First-principles data

Task: estimate the r2SCAN+rVV10 result for trigonal ZnAc₆Si₂S₁₄ (P3).
Answer: zinc 3d occupation number per atom 10, Zn 3d-band center vs. VBM (occupied states) -6.59 eV, actinium 6d occupation number per atom 1.8, actinium 5f occupation number per atom 0.5, Ac 5f-band center vs. VBM (occupied states) -2.32 eV and silicon 3p occupation number per atom 2.2

Task: estimate the DFT-r2SCAN result for tetragonal SnAg₂Y₂ (P4/mbm).
Answer: tin 5p occupation number per atom 3.1 and tin 5p band centre (filled states only, Fermi level at zero) -2.46 eV

Task: estimate the r2SCAN+U result for rhombohedral Co₃MgBiO₈ (R-3m).
Answer: oxygen 2p occupation number per atom 5.0 and O 2p-band center vs. VBM (occupied states) -3.67 eV

Task: estimate the DFT-r2SCAN result for rhombohedral Ga₂Ta₅C₃ (R-3m).
Answer: carbon 2p occupation number per atom 3.3 and carbon 2p band centre (filled states only, Fermi level at zero) -5.24 eV

Task: estimate the DFT-r2SCAN result for rhombohedral RuCdBa₃O₆ (R-3c).
Answer: barium 5p occupation number per atom 5.9, Ba 5p-band center vs. VBM (occupied states) -12.39 eV, cadmium 4d occupation number per atom 9.9, Cd 4d-band center vs. VBM (occupied states) -8.38 eV, ruthenium 4d occupation number per atom 5.9 and Ru 4d-band center vs. VBM (occupied states) -3.62 eV

Q: What does DFT-r2SCAN give for hexagonal PtLaGe (P-6m2)?
A: The lanthanum 5d occupation number per atom is 1.9, the lanthanum 5d band centre (filled states only, Fermi level at zero) is -2.67 eV, the lanthanum 4f occupation number per atom is 0.2, the lanthanum 4f band centre (filled states only, Fermi level at zero) is -1.72 eV, the platinum 5d occupation number per atom is 9.0 and the platinum 5d band centre (filled states only, Fermi level at zero) is -3.42 eV.

Q: What does r2SCAN+rVV10 give for tetragonal BiYTe (P4/nmm)?
A: The yttrium 4d occupation number per atom is 2.0, the bismuth 6s occupation number per atom is 1.8, the bismuth 6s band centre (filled states only, Fermi level at zero) is -10.82 eV, the bismuth 6p occupation number per atom is 3.3, the bismuth 6p band centre (filled states only, Fermi level at zero) is -2.66 eV and the tellurium 5s occupation number per atom is 1.7.

Task: estimate the r2SCAN+U result for monoclinic NpPtBa₂O₆ (C2/m).
Answer: barium 5p occupation number per atom 5.9, Ba 5p-band center vs. VBM (occupied states) -12.17 eV, platinum 5d occupation number per atom 8.2, Pt 5d-band center vs. VBM (occupied states) -2.33 eV, neptunium 6d occupation number per atom 1.7 and Np 6d-band center vs. VBM (occupied states) -4.53 eV

Q: What does DFT-r2SCAN give for Pd4Ag3Sb (I4/mmm)?
A: The antimony 5p occupation number per atom is 3.3 and the antimony 5p band centre (filled states only, Fermi level at zero) is -4.52 eV.

Q: What does r2SCAN+U give for triclinic MoY₂CaO₆ (P1)?
A: The yttrium 4d occupation number per atom is 1.2, the Y 4d-band center vs. VBM (occupied states) is -3.73 eV, the molybdenum 4d occupation number per atom is 3.7, the Mo 4d-band center vs. VBM (occupied states) is -3.54 eV, the oxygen 2p occupation number per atom is 5.0 and the O 2p-band center vs. VBM (occupied states) is -3.18 eV.

Task: estimate the DFT-r2SCAN result for La5Ni2Ag (I4/mcm).
Answer: lanthanum 5d occupation number per atom 2.3, lanthanum 5d band centre (filled states only, Fermi level at zero) -1.50 eV, lanthanum 4f occupation number per atom 0.2, lanthanum 4f band centre (filled states only, Fermi level at zero) -1.28 eV, nickel 3d occupation number per atom 8.8 and nickel 3d band centre (filled states only, Fermi level at zero) -1.97 eV

Task: estimate the DFT-r2SCAN result for tetragonal Ni₅GeP (P4/mmm).
Answer: phosphorus 3p occupation number per atom 3.9 and phosphorus 3p band centre (filled states only, Fermi level at zero) -6.05 eV

Q: What does DFT-r2SCAN give for orthorhombic SnPd₂Ba₂ (Immm)?
A: The tin 5p occupation number per atom is 3.5 and the tin 5p band centre (filled states only, Fermi level at zero) is -1.98 eV.

Q: What does DFT-r2SCAN give for hexagonal Sn₆V₆Gd (P6/mmm)?
A: The tin 5s occupation number per atom is 1.4, the tin 5s band centre (filled states only, Fermi level at zero) is -7.68 eV, the tin 5p occupation number per atom is 2.9 and the tin 5p band centre (filled states only, Fermi level at zero) is -2.96 eV.

Q: What does DFT-r2SCAN give for CuZnGa (Pnma)?
A: The gallium 4p occupation number per atom is 2.9 and the gallium 4p band centre (filled states only, Fermi level at zero) is -3.35 eV.

Task: estimate the DFT-r2SCAN result for tetragonal Sn₂CuRhLa (P4/nmm).
Answer: copper 3d occupation number per atom 9.7, copper 3d band centre (filled states only, Fermi level at zero) -3.51 eV, tin 5s occupation number per atom 1.4, tin 5s band centre (filled states only, Fermi level at zero) -7.76 eV, tin 5p occupation number per atom 2.8 and tin 5p band centre (filled states only, Fermi level at zero) -3.08 eV